Calculated properties

crystal  space group  method  result
Pd₁₄VTa  P4/mmm  r2SCAN  energy above the ground-state hull 31 meV per atom; cohesive energy per atom 4.62 eV/atom; D(E_F) 0.92 per eV per atom; unrenormalised electronic heat capacity coefficient 34.6 mJ/(mol K²); density 11.98 g/cm^3; E_form (SOC) -0.241 eV/atom
Sc2CoZn  Fm-3m  r2SCAN  energy above the ground-state hull 48 meV per atom; cohesive energy per atom 3.89 eV/atom; D(E_F) 0.53 per eV per atom; unrenormalised electronic heat capacity coefficient 4.96 mJ/(mol K²); density 5.19 g/cm^3